Simulation summary

Compound, Space group, Method, Modulus of rigidity [GPa], Modulus of elasticity [GPa], Poisson ratio (ν), Density [g/cm³], Bulk modulus of elasticity [GPa], Universal elastic anisotropy (A_U)
RhCrAlO6, P42nm, r2SCAN meta-GGA, 114, 295, 0.29, 5.36, 237, 2.0